## Nb$_{3}$Mo$_{3}$CoAg in R3
DFT (PBE) results
unit-cell volume (hexagonal axes, 24 atoms): 389.0 Å³

## Ba$_{2}$Ca$_{2}$Bi$_{2}$S in Fmmm
PET-OMAD-S (machine-learned potential) results
conventional cell volume (28 atoms): 990.8 Å³

## IrPdPt in P3m1
r2SCAN meta-GGA results
volume of the conventional unit cell (Z = 1): 44.22 Å³
volume per atom: 14.74 Å³

## RuVO4 in Cmmm
DFT (PBE) results
cell volume V: 122.9 Å³
number of atoms in the cell: 12

## manganese disulfide (MnS$_{2}$) in R-3m
r2SCAN+rVV10 results
unit cell volume (hexagonal axes): 168.0 Å³
number of formula units Z: 3

## Sc3BO6 in Cmc21
r2SCAN+rVV10 results
volume of the conventional unit cell: 400.0 Å³
number of formula units Z: 4

## Na2SeO4 in Fddd
PBE+D3(BJ) results
volume of the unit cell (56 atoms): 793.3 Å³

## Y$_{8}$Ge$_{3}$Te$_{3}$Se in R-3m
r2SCAN+rVV10 results
unit cell volume (hexagonal axes): 1262 Å³
number of atoms in the cell: 45
volume per atom: 28.05 Å³

## KCaP in P6$_{3}$/mmc
r2SCAN meta-GGA results
unit cell volume (Z = 2): 151.4 Å³
volume per atom: 25.24 Å³

## B1 lanthanum monotelluride
DFT-LDA results
cell volume V (Z = 4): 258.2 Å³
volume per atom: 32.27 Å³

## CsRbSr$_{2}$Bi$_{2}$ in P4mm
DFT-LDA results
cell volume: 269.9 Å³
number of formula units Z: 1

## ZrTiS4 in P-4m2
r2SCAN meta-GGA results
unit-cell volume: 117.5 Å³
number of atoms in the cell: 6
volume per atom: 19.59 Å³